Computed values

Cs2RaNb2O7 in C2/m, monoclinic | r²SCAN shifted to the HSE06 gap | static index of refraction (electronic only) 2.04 | clamped-ion dielectric permittivity ε(∞) 4.17 | n(589 nm) 2.10 | Δn(λ → ∞) 0.113 | Δn at 589 nm 0.124 | Abbe number 28
HgB2F6 in C2/c | r²SCAN+rVV10 shifted to the HSE06 gap | static index of refraction (electronic only) 1.59 | clamped-ion dielectric permittivity ε(∞) 2.52 | n(589 nm) 1.64 | Δn(λ → ∞) 0.109 | Δn at 589 nm 0.147 | Abbe number 16
Cd2PdF8 in C2/m | r²SCAN shifted to the HSE06 gap | static index of refraction (electronic only) 1.73 | clamped-ion dielectric permittivity ε(∞) 2.98 | n(589 nm) 1.77 | Δn(λ → ∞) 0.096 | Δn at 589 nm 0.107 | Abbe number 25
Mg2MnNb2O8 in C2/c, monoclinic | r²SCAN+U shifted to the HSE06 gap | static index of refraction (electronic only) 2.07 | clamped-ion dielectric permittivity ε(∞) 4.30 | n(589 nm) 2.13 | Δn(λ → ∞) 0.069 | Δn at 589 nm 0.076 | Abbe number 23
C26H24CuN6O6 in P-1, triclinic | r²SCAN+rVV10 shifted to the HSE06 gap | static index of refraction (electronic only) 1.73 | clamped-ion dielectric permittivity ε(∞) 3.00 | n(589 nm) 1.77 | Δn(λ → ∞) 0.347 | Δn at 589 nm 0.387 | Abbe number 27
RbAcCr2O8 in P-3m1, trigonal | r²SCAN shifted to the HSE06 gap | static index of refraction (electronic only) 1.84 | clamped-ion dielectric permittivity ε(∞) 3.38 | n(589 nm) 1.90 | Δn(λ → ∞) 0.041 | Δn at 589 nm 0.038 | Abbe number 18
KTc(SO4)2 in R-3, rhombohedral | r²SCAN shifted to the HSE06 gap | static index of refraction (electronic only) 1.72 | clamped-ion dielectric permittivity ε(∞) 2.96 | n(589 nm) 1.76 | Δn(λ → ∞) 0.026 | Δn at 589 nm 0.058 | direct absorption edge (α = 1 μm⁻¹) 2.46 eV
AlSeCl7 in P1, triclinic | r²SCAN+rVV10 shifted to the HSE06 gap | static index of refraction (electronic only) 1.90 | clamped-ion dielectric permittivity ε(∞) 3.62 | n(589 nm) 1.97 | Δn(λ → ∞) 0.051 | Δn at 589 nm 0.057 | Abbe number 18